Calculated properties

DFT (r2SCAN) predicts that Mn₂CrGeS₆ (R3, rhombohedral) has a nearest-neighbour bond length d(Cr–S) of 2.40 angstrom, a nearest-neighbour bond length d(Mn–S) of 2.42 angstrom and a nearest-neighbour bond length d(Ge–S) of 2.46 angstrom. DFT (r2SCAN) gives Ag₂BiZnF₈ (P2/m, monoclinic) a nearest-neighbour bond length d(Zn–F) of 2.00 angstrom, a nearest-neighbour bond length d(Ag–F) of 2.23 angstrom and a nearest-neighbour bond length d(Bi–F) of 2.28 angstrom.